Computed values

| crystal | symmetry | theory | result |
|---|---|---|---|
| VReGa8 | Pm-3m | r2SCAN | ΔHf -0.21 eV per atom |
| LaGeB | I41md | PBEsol | ρ 6.87 g/cm^3; total DOS at the Fermi energy 0.15 per eV per atom |